1. orthorhombic Hf2BiSb3 (Fmm2): MACE-MPA-0 (machine-learned potential) bulk modulus K 90 GPa
2. tetragonal AgHg2AlTe4 (I-4): r2SCAN meta-GGA bulk modulus K 43 GPa
3. CaVB4 (P6/mmm): DFT (PBEsol) bulk modulus K 191 GPa
4. trigonal Mn2AlPd9 (P-3m1): DFT (PBEsol) bulk modulus K 186 GPa
5. anti-K2NiF4-type Ba4Bi2O: r2SCAN+rVV10 bulk modulus K 37 GPa
6. orthorhombic barium magnesium tetrafluoride (Cmc2_1): PBE+D3 bulk modulus K 59 GPa; vs measured: bulk modulus 60.65 GPa (orthorhombic, 293 K, adiabatic, Hill average of measured single-crystal constants, ultrasonic pulse)
7. hexagonal ScRhAs (P-62m): r2SCAN meta-GGA bulk modulus K 158 GPa
8. monoclinic Y6ZnSe2S3 (C2/m): r2SCAN meta-GGA bulk modulus K 80 GPa
9. orthorhombic Pt3In2Si (Cmcm): r2SCAN meta-GGA bulk modulus K 154 GPa
10. Pt7Ni (Fm-3m): HSE06 hybrid DFT (remark: doubtful) bulk modulus K 279 GPa
11. rhombohedral Ta3W(PO4)6 (R3): r2SCAN+U bulk modulus K 64 GPa
12. Y3SbO3 (C2/m): r2SCAN meta-GGA bulk modulus K 107 GPa
13. tetragonal BaCu9Si4 (I4/mcm): r2SCAN meta-GGA bulk modulus K 130 GPa
14. Zr4Ga3 (P6/mmm): r2SCAN meta-GGA bulk modulus K 116 GPa
15. monoclinic Ba2HfS4 (P2_1/m): r2SCAN+rVV10 bulk modulus K 32 GPa
16. trigonal BiGeSbO6 (P-31c): r2SCAN meta-GGA bulk modulus K 159 GPa
17. TbCrO3 (Pnma): r2SCAN+U bulk modulus K 209 GPa
18. skutterudite LaRu4Sb12: SCAN bulk modulus K 108 GPa; vs measured: bulk modulus 98 GPa (filled skutterudite)
19. hexagonal CaMgIn (P-62m): r2SCAN meta-GGA bulk modulus K 39 GPa
20. monoclinic ordered Mg0.4Zn0.6Se0.2S0.8 (Cm): r2SCAN+rVV10 bulk modulus K 70 GPa
21. tetragonal Sr2YPt4Zn3 (P-4m2): r2SCAN meta-GGA bulk modulus K 88 GPa
22. CsCuTeSe3 (P213): r2SCAN meta-GGA bulk modulus K 10 GPa
23. tetragonal RbPb (I4_1/acd): r2SCAN meta-GGA bulk modulus K 12 GPa
24. SrNi2Cu3 (P6/mmm): r2SCAN meta-GGA bulk modulus K 109 GPa